When oxygen-site nitrogen in orthorhombic BiVO₄ (Wyckoff position 8d at (0.15, 0.31, 0.04)) is calculated with r²SCAN with HSE06 band edges, the E_ZPL (electron capture, initial charge 0) is 2.63 eV, the relaxation energy for electron capture in charge state 0 is 1.13 eV, the avg. phonon energy (e⁻ capture at q = 0) is 63 meV, the lower-bound Huang-Rhys factor for capture of an electron by the defect with charge 0 is 17.9, the classical activation energy for non-radiative electron capture by a centre of charge 0 is 0.50 eV and the free-to-bound emission peak (radiative electron capture, initial q = 0) is 1.51 eV.

When a native silicon interstitial in 9R-BaSiO₃ is calculated with r²SCAN with HSE06 band edges (remark: further charges may be stable), the E_ZPL (electron capture, initial charge +4) is 3.49 eV, the relaxation energy for electron capture in charge state +4 is 2.13 eV, the avg. phonon energy (e⁻ capture at q = +4) is 75 meV, the lower-bound Huang-Rhys factor for capture of an electron by the defect with charge +4 is 28.4 and the free-to-bound emission peak (radiative electron capture, initial q = +4) is 1.35 eV.

We ran r²SCAN+rVV10 with HSE06 band edges on cadmium-site lithium in tetragonal MgCdZn₂Se₄ [I-42m, tetragonal] (remark: further charges may be stable) and found that its E_ZPL (electron capture, initial charge 0) is 2.00 eV, its relaxation energy for electron capture in charge state 0 is 0.46 eV, its avg. phonon energy (e⁻ capture at q = 0) is 26 meV, its lower-bound Huang-Rhys factor for capture of an electron by the defect with charge 0 is 17.6, its classical activation energy for non-radiative electron capture by a centre of charge 0 is 1.28 eV and its free-to-bound emission peak (radiative electron capture, initial q = 0) is 1.54 eV.

When vanadium-site silicon in orthorhombic RbCu₂VS₄ [Ama2, orthorhombic] is calculated with r²SCAN with HSE06 band edges (remark: further charges may be stable), the E_ZPL (electron capture, initial charge 0) is 1.35 eV, the relaxation energy for electron capture in charge state 0 is 0.13 eV, the free-to-bound emission peak (radiative electron capture, initial q = 0) is 1.22 eV and the emission FWHM at 300 K for electron capture in charge state 0 is 0.19 eV.

When Ga vacancy in In3GaN4 [Cm] is calculated with r²SCAN with HSE06 band edges, the E_ZPL (electron capture, initial charge +2) is 0.57 eV, the relaxation energy for electron capture in charge state +2 is 0.42 eV, the avg. phonon energy (e⁻ capture at q = +2) is 52 meV and the classical activation energy for non-radiative electron capture by a centre of charge +2 is 0.01 eV.

We ran r²SCAN with HSE06 band edges on boron-site beryllium in α-LaB₃O₆ (4e Wyckoff site, (x, y, z) = (0, 0.78, 0.25)) (remark: further charges may be stable) and found that its E_ZPL (electron capture, initial charge 0) is 6.09 eV, its relaxation energy for electron capture in charge state 0 is 1.25 eV, its avg. phonon energy (e⁻ capture at q = 0) is 101 meV, its lower-bound Huang-Rhys factor for capture of an electron by the defect with charge 0 is 12.4, its classical activation energy for non-radiative electron capture by a centre of charge 0 is 4.69 eV and its free-to-bound emission peak (radiative electron capture, initial q = 0) is 4.84 eV.

We ran r²SCAN+rVV10 with HSE06 band edges on antimony-site germanium in monoclinic KSb [P2₁/c, monoclinic] (4e Wyckoff site, (x, y, z) = (0.32, 0.6, 0.29)) and found that its 0–0 transition energy for hole capture starting from charge state -1 is 0.80 eV, its Franck–Condon shift for hole capture at charge -1 is 0.15 eV, its average phonon energy ⟨ħω⟩ for hole trapping at a defect of charge -1 is 14 meV, its lower bound to the Huang-Rhys S factor for hole capture at a centre in charge state -1 is 11.2, its classical barrier ΔEb for non-radiative hole capture in the -1 charge state is 0.70 eV and its emission maximum assuming radiative hole capture by a center of charge -1 is 0.65 eV.

When silicon-site potassium in 4H-SiC [P6₃mc, hexagonal] (on the 2a site, fractional coordinates 0, 0, 0) is calculated with DD-RSH-CAM, the 0–0 transition energy for hole capture starting from charge state -1 is 1.92 eV, the Franck–Condon shift for hole capture at charge -1 is 0.22 eV, the average phonon energy ⟨ħω⟩ for hole trapping at a defect of charge -1 is 83 meV, the lower bound to the Huang-Rhys S factor for hole capture at a centre in charge state -1 is 2.7, the classical barrier ΔEb for non-radiative hole capture in the -1 charge state is 3.23 eV and the emission maximum assuming radiative hole capture by a center of charge -1 is 1.70 eV.

We ran r²SCAN with HSE06 band edges on rubidium on the thulium site in rhombohedral RbTmO₂ [R-3m, rhombohedral] (remark: further charges may be stable) and found that its E_ZPL (electron capture, initial charge -1) is 3.42 eV, its relaxation energy for electron capture in charge state -1 is 0.99 eV, its avg. phonon energy (e⁻ capture at q = -1) is 35 meV, its lower-bound Huang-Rhys factor for capture of an electron by the defect with charge -1 is 27.9, its classical activation energy for non-radiative electron capture by a centre of charge -1 is 1.50 eV and its free-to-bound emission peak (radiative electron capture, initial q = -1) is 2.43 eV.

We ran HSE06 on Ta on Pb's site in Pb2ZrTiO6 [R3m] (site 3a at 0 0 0) (remark: further charges may be stable) and found that its 0–0 transition energy for hole capture starting from charge state +2 is 2.98 eV, its Franck–Condon shift for hole capture at charge +2 is 0.97 eV, its average phonon energy ⟨ħω⟩ for hole trapping at a defect of charge +2 is 75 meV, its classical barrier ΔEb for non-radiative hole capture in the +2 charge state is 1.05 eV, its emission maximum assuming radiative hole capture by a center of charge +2 is 2.01 eV and its emission linewidth at 300 K for hole capture by the +2 charge state is 0.67 eV.

We ran r²SCAN with HSE06 band edges on an oxygen vacancy in monoclinic Bi₁₄Mo₅O₃₆ [C2, monoclinic] (4c site (0.12, 0.78, 0.02)) (remark: further charges may be stable) and found that its 0–0 transition energy for hole capture starting from charge state +1 is 2.60 eV, its Franck–Condon shift for hole capture at charge +1 is 0.55 eV, its average phonon energy ⟨ħω⟩ for hole trapping at a defect of charge +1 is 76 meV, its classical barrier ΔEb for non-radiative hole capture in the +1 charge state is 1.89 eV, its emission maximum assuming radiative hole capture by a center of charge +1 is 2.05 eV and its emission linewidth at 300 K for hole capture by the +1 charge state is 0.51 eV.

We ran r²SCAN with HSE06 band edges on hydrogen in an interstitial position in monoclinic Ag₂Ga₂SeS₃ [C2, monoclinic] and found that its 0–0 transition energy for hole capture starting from charge state -1 is 1.28 eV, its Franck–Condon shift for hole capture at charge -1 is 0.64 eV, its average phonon energy ⟨ħω⟩ for hole trapping at a defect of charge -1 is 69 meV, its classical barrier ΔEb for non-radiative hole capture in the -1 charge state is 0.16 eV, its emission maximum assuming radiative hole capture by a center of charge -1 is 0.64 eV and its emission linewidth at 300 K for hole capture by the -1 charge state is 0.53 eV.

When magnesium-site lithium in orthorhombic Mg₃Nb₂O₈ [Cmce, orthorhombic] (8e Wyckoff site, (x, y, z) = (0.25, 0.13, 0.25)) is calculated with r²SCAN with HSE06 band edges (remark: further charges may be stable), the E_ZPL (electron capture, initial charge 0) is 4.93 eV, the relaxation energy for electron capture in charge state 0 is 1.19 eV, the avg. phonon energy (e⁻ capture at q = 0) is 72 meV, the lower-bound Huang-Rhys factor for capture of an electron by the defect with charge 0 is 16.6, the classical activation energy for non-radiative electron capture by a centre of charge 0 is 2.96 eV and the free-to-bound emission peak (radiative electron capture, initial q = 0) is 3.75 eV.

We ran r²SCAN+rVV10 with HSE06 band edges on antimony on the gallium site in monoclinic GaAl₂Sb₃ [Cc, monoclinic] (remark: further charges may be stable) and found that its 0–0 transition energy for hole capture starting from charge state 0 is 0.79 eV, its Franck–Condon shift for hole capture at charge 0 is 0.10 eV, its average phonon energy ⟨ħω⟩ for hole trapping at a defect of charge 0 is 22 meV, its lower bound to the Huang-Rhys S factor for hole capture at a centre in charge state 0 is 4.6, its classical barrier ΔEb for non-radiative hole capture in the 0 charge state is 1.19 eV and its emission maximum assuming radiative hole capture by a center of charge 0 is 0.69 eV.

When Ge on N's site in gamma-Ge3N4 [Fd-3m] is calculated with r²SCAN with HSE06 band edges, the 0–0 transition energy for hole capture starting from charge state -1 is 2.53 eV, the Franck–Condon shift for hole capture at charge -1 is 0.59 eV, the average phonon energy ⟨ħω⟩ for hole trapping at a defect of charge -1 is 64 meV, the lower bound to the Huang-Rhys S factor for hole capture at a centre in charge state -1 is 9.1, the classical barrier ΔEb for non-radiative hole capture in the -1 charge state is 1.61 eV and the emission maximum assuming radiative hole capture by a center of charge -1 is 1.94 eV.

When oxygen-site fluorine in dolomite-type BaTi(BO₃)₂ is calculated with r²SCAN with HSE06 band edges (remark: further charges may be stable; The perfect crystal gains by a distortion that a defect or a carrier set off in another calculation, so it is probably unstable at 0 K, and these numbers are for the undistorted form), the 0–0 transition energy for hole capture starting from charge state 0 is 3.23 eV, the Franck–Condon shift for hole capture at charge 0 is 1.07 eV, the average phonon energy ⟨ħω⟩ for hole trapping at a defect of charge 0 is 99 meV, the classical barrier ΔEb for non-radiative hole capture in the 0 charge state is 1.09 eV, the emission maximum assuming radiative hole capture by a center of charge 0 is 2.16 eV and the emission linewidth at 300 K for hole capture by the 0 charge state is 0.78 eV.